Calculated properties

Formula & Space group & Theory & Result \\
\hline
tetragonal Pr2Hf2O5S2 & I4/mmm, tetragonal & r2SCAN meta-GGA & Hf-site V_zz 12.6 ×10²¹ V/m²; asymmetry parameter of the electric field gradient at Hf 0.00; magnitude of the Hf quadrupole coupling constant 1030 MHz; highest NQR transition frequency for Hf 221 MHz \\
triclinic C26H6F10N2 & P-1, triclinic & r²SCAN+rVV10 & N-site V_zz -10.0 ×10²¹ V/m²; asymmetry parameter of the electric field gradient at N 0.29; magnitude of the N quadrupole coupling constant 4.94 MHz; highest NQR transition frequency for N 4.07 MHz \\
tetragonal Y2Hf3Ge4 & P4_12_12, tetragonal & r2SCAN meta-GGA & Y-site V_zz -2.20 ×10²¹ V/m²; asymmetry parameter of the electric field gradient at Y 0.16 \\
tetragonal Ti2Co3 & I4/mmm, tetragonal & r2SCAN meta-GGA & Ti-site V_zz 0.55 ×10²¹ V/m²; asymmetry parameter of the electric field gradient at Ti 0.00; magnitude of the Ti quadrupole coupling constant 3.31 MHz; highest NQR transition frequency for Ti 0.709 MHz \\
trigonal Tl2PbS2 & P-3m1, trigonal & r²SCAN+rVV10 & Tl-site V_zz -9.87 ×10²¹ V/m²; asymmetry parameter of the electric field gradient at Tl 0.00; S-site V_zz -0.60 ×10²¹ V/m²; asymmetry parameter of the electric field gradient at S 0.00; magnitude of the S quadrupole coupling constant 1.01 MHz \\
tetragonal SrAg6Ge2 & P4/mmm, tetragonal & r2SCAN meta-GGA & Sr-site V_zz 0.81 ×10²¹ V/m²; asymmetry parameter of the electric field gradient at Sr 0.00; magnitude of the Sr quadrupole coupling constant 5.98 MHz; highest NQR transition frequency for Sr 0.997 MHz; Ge-site V_zz 7.25 ×10²¹ V/m²; asymmetry parameter of the electric field gradient at Ge 0.00 \\
monoclinic KPb2IO6 & P2_1/c, monoclinic & r2SCAN meta-GGA & I-site V_zz -5.34 ×10²¹ V/m²; asymmetry parameter of the electric field gradient at I 0.91; magnitude of the I quadrupole coupling constant 88.8 MHz; highest NQR transition frequency for I 23.8 MHz \\
orthorhombic Pd8AgSi2 & Immm, orthorhombic & r2SCAN meta-GGA & Ag-site V_zz -0.96 ×10²¹ V/m²; asymmetry parameter of the electric field gradient at Ag 0.57; Si-site V_zz 1.89 ×10²¹ V/m²; asymmetry parameter of the electric field gradient at Si 0.83 \\